r2SCAN+rVV10 run on Mg5TeSe4 (I-4m2) finished: net moment = 0.00 μB per formula unit